Computed values

Q: What does r²SCAN give for LaIrGe3 (I4mm)?
A: The phonon-limited resistivity at 300 K is 26.0 μΩ cm.

Task: estimate the BEEF-vdW result for SrCaN2H (P-1).
Answer: formation energy -0.57 eV/atom

Task: estimate the r²SCAN result for the Fe-Co compound Fe6Co (R-3).
Answer: mean Bader charge (Fe) 0.03 e and mean Bader charge (Co) -0.20 e

Task: estimate the TM result for the (110) face of ordered InAs0.4Sb0.6 (C2/m) (7.8 Å film) (remark: doubtful: the cells may differ in a second way, such as a distortion that only some of them made, so their differences needn't come from the stated change).
Answer: density of states within about 0.2 eV of the Fermi level 0.198 states/eV per atom

Task: estimate the r²SCAN+rVV10 result for P42/mnm TiO2(101) on R3m InGaZnO4(11-20).
Answer: work of separation 1.18 J/m², shortest distance across 1.78 Å and interface dipole 0.91 eV

As measured, CuAl (C2/m) has a resistivity of 11.4 μΩ cm.
Task: estimate the r²SCAN result for the Cu-Al compound CuAl (Cmcm).
Answer: resistivity at 300 K (a) 5.0 μΩ cm, resistivity at 300 K (b) 6.7 μΩ cm and resistivity at 300 K (c) 4.4 μΩ cm

Q: What does r²SCAN give for AgBiSeF2 (Cmcm)?
A: The field gradient Vzz (Se) is 8.67 ×10²¹ V/m², the field gradient's asymmetry (Se) is 0.93, the field gradient Vzz (F) is 4.41 ×10²¹ V/m² and the field gradient's asymmetry (F) is 0.90.

Task: estimate the PET-MAD-S 1.6 (machine-learned potential) result for the Sc-Rh-Au compound ScRhAu2 (P4/mmm).
Answer: bulk modulus 138 GPa